Computed values

| formula | space group | method | result |
|---|---|---|---|
| Mg8PtAu2 | C2/m | r2SCAN | convex hull distance ΔE_hull 26 meV atom⁻¹; E_coh per atom 2.88 eV/atom; DOS at the Fermi level 0.33 per eV per atom; bare electronic specific heat coefficient γ 8.6 mJ/(mol K²); mass per unit volume 6.17 g/cm3; formation energy E_f calculated with spin–orbit coupling (SOC) -0.502 eV/atom |
| AgRhSe4 | P2/m | r2SCAN | convex hull distance ΔE_hull 34 meV atom⁻¹; E_coh per atom 3.35 eV/atom; DOS at the Fermi level 0.15 per eV per atom; bare electronic specific heat coefficient γ 2.10 mJ/(mol K²); mass per unit volume 6.65 g/cm3 |
| AuRh₂Ti₂ | No. 127 | r2SCAN | convex hull distance ΔE_hull 57 meV atom⁻¹; E_coh per atom 5.41 eV/atom; DOS at the Fermi level 0.66 per eV per atom; bare electronic specific heat coefficient γ 7.75 mJ/(mol K²); mass per unit volume 10.64 g/cm3; formation energy E_f calculated with spin–orbit coupling (SOC) -0.686 eV/atom |
| BiIrSc₄ | No. 11 | r2SCAN | convex hull distance ΔE_hull 83 meV atom⁻¹; E_coh per atom 4.94 eV/atom; DOS at the Fermi level 0.76 per eV per atom; bare electronic specific heat coefficient γ 10.74 mJ/(mol K²); mass per unit volume 7.24 g/cm3; formation energy E_f calculated with spin–orbit coupling (SOC) -0.670 eV/atom |
| In₂AgMg | No. 139 | r2SCAN | convex hull distance ΔE_hull 24 meV atom⁻¹; E_coh per atom 2.44 eV/atom; DOS at the Fermi level 0.30 per eV per atom; bare electronic specific heat coefficient γ 2.88 mJ/(mol K²); mass per unit volume 6.96 g/cm3 |
| TlLiSbBr₆ | No. 149 | r2SCAN+rVV10 | convex hull distance ΔE_hull 57 meV atom⁻¹; E_coh per atom 2.61 eV/atom; DOS at the Fermi level 0.61 per eV per atom; bare electronic specific heat coefficient γ 12.87 mJ/(mol K²); mass per unit volume 4.67 g/cm3; formation energy E_f calculated with spin–orbit coupling (SOC) -0.845 eV/atom |
| OsPa₂Si₂ | No. 71 | r2SCAN | convex hull distance ΔE_hull 0.0 meV atom⁻¹; E_coh per atom 6.70 eV/atom; DOS at the Fermi level 1.03 per eV per atom; bare electronic specific heat coefficient γ 12.15 mJ/(mol K²); mass per unit volume 12.5 g/cm3; formation energy E_f calculated with spin–orbit coupling (SOC) -0.698 eV/atom |
| Sm₃Cu₂CmO₈ | No. 99 | r2SCAN | convex hull distance ΔE_hull 0.0 meV atom⁻¹; DOS at the Fermi level 0.14 per eV per atom; bare electronic specific heat coefficient γ 0.38 ×10⁻⁴ k_B/K per atom; mass per unit volume 8.61 g/cm3; net magnetic moment excluding 4f moments 0.00 μB per formula unit |
| Ca2NiGe | R3m | r2SCAN+rVV10 | convex hull distance ΔE_hull 92 meV atom⁻¹; E_coh per atom 3.81 eV/atom; DOS at the Fermi level 0.61 per eV per atom; bare electronic specific heat coefficient γ 5.76 mJ/(mol K²); mass per unit volume 3.27 g/cm3 |
| Pt₂Mg₂Sr | No. 139 | r2SCAN | convex hull distance ΔE_hull 0.0 meV atom⁻¹; E_coh per atom 4.17 eV/atom; DOS at the Fermi level 0.36 per eV per atom; bare electronic specific heat coefficient γ 4.30 mJ/(mol K²); mass per unit volume 8.10 g/cm3; formation energy E_f calculated with spin–orbit coupling (SOC) -0.813 eV/atom |
| Rh3Sn2Ge | Cmcm | r2SCAN | convex hull distance ΔE_hull 16 meV atom⁻¹; E_coh per atom 4.97 eV/atom; DOS at the Fermi level 0.36 per eV per atom; bare electronic specific heat coefficient γ 5.04 mJ/(mol K²); mass per unit volume 9.67 g/cm3; formation energy E_f calculated with spin–orbit coupling (SOC) -0.510 eV/atom |
| Ti2Nb2Ni2C | I-4m2 | r2SCAN | convex hull distance ΔE_hull 8 meV atom⁻¹; E_coh per atom 6.08 eV/atom; DOS at the Fermi level 0.90 per eV per atom; bare electronic specific heat coefficient γ 14.84 mJ/(mol K²); mass per unit volume 7.15 g/cm3 |